According to r²SCAN, Ca3CoO4 (I-43m) has a unit cell volume (Z = 8) of 807.0 Å³ and a volume per atom of 12.61 Å³.
According to r²SCAN, SmPd₂Ge₂ (samarium palladium germanide) (I4/mmm) has a volume of the conventional unit cell (10 atoms) of 185.5 Å³.
At the MACE-MPA-0+D3(BJ) (machine-learned potential) level, Mg₂Cd₂CaZnO₆ (Cm) shows a cell volume V (Z = 2) of 342.0 Å³.
According to r2SCAN+rVV10, NaBiHgCl6 (P-31c) has a conventional cell volume (18 atoms) of 488.9 Å³ and a volume per atom of 27.16 Å³.
According to r2SCAN+rVV10, TiSiSe₄ (Cmcm) has a cell volume (Z = 4) of 546.5 Å³.
At the rev-vdW-DF2 level, InSbSe₃ (R3m) shows a unit cell volume (hexagonal axes) of 431.4 Å³ and a number of atoms in the cell of 15.
At the PBEsol level, Pb3CdSe2Te2 (R3m) shows a unit cell volume (hexagonal axes) of 902.5 Å³ and a number of atoms in the cell of 24.
According to MACE-MPA-0 (machine-learned potential), Sr2HfTiO6 (Amm2) has a unit cell volume (20 atoms) of 268.8 Å³.
At the PBE level, TiO2 (P6222) shows a cell volume V (Z = 3) of 181.5 Å³.
According to GFN1-xTB (tight binding), wurtzite InN (P6₃mc) has a unit cell volume of 69.66 Å³ and a number of atoms in the cell of 4.
At the r²SCAN level, intermetallic Zr₄PtAg (P4/mmm) shows a volume of the unit cell (Z = 1) of 124.2 Å³.
According to r²SCAN, PaMn2Ga2 (I4/mmm) has a unit-cell volume of 180.5 Å³ and a number of atoms in the cell of 10.
At the r²SCAN level, zinc-blende SiGe (F-43m) shows a unit cell volume of 170.4 Å³, a number of formula units Z of 4 and a volume per atom of 21.30 Å³.
According to LDA, RbAgSiBr₆ (P312) has a unit cell volume (Z = 1) of 279.3 Å³.
According to PBE, Se (I4₁/acd) has a unit cell volume (16 atoms) of 814.4 Å³.
At the r²SCAN level, Ti₄Cr₃C₂N₅ (R3m) shows a cell volume (hexagonal axes) of 396.2 Å³ and a number of formula units Z of 3.
At the MACE-MPA-0 (machine-learned potential) level, β-LiAl (Fd3̄m) shows a unit cell volume of 255.1 Å³ and a number of atoms in the cell of 16.
At the r²SCAN level, Re₃BeAlSi₄ (rhenium beryllium aluminum silicide) (Cm) shows a unit cell volume (36 atoms) of 455.8 Å³.
According to r²SCAN, Mg₈Ta₃NbO₁₈ (magnesium tantalum niobium oxide) (P3) has a unit cell volume of 322.1 Å³ and a number of formula units Z of 1.
At the PET-OMAD-S (machine-learned potential) level, In2TeS2 (Imm2) shows a conventional cell volume (Z = 2) of 285.8 Å³.
At the r²SCAN level, Cs₂KRbAg₂Sb₂ (Pm) shows a conventional cell volume of 317.1 Å³ and a number of formula units Z of 1.
According to PET-OMat-S+D3(BJ) (machine-learned potential), Na₂La₂NCl₅ (I4/mmm) has a cell volume of 541.9 Å³ and a number of formula units Z of 2.
At the r²SCAN level, InGaW6Te6 (Pm) shows a unit cell volume (14 atoms) of 367.8 Å³.
According to PET-OMat-S (machine-learned potential), NaAlSe₂ (sodium aluminum selenide) (R3̄m) has a volume of the unit cell (hexagonal axes) of 259.2 Å³ and a number of atoms in the cell of 12.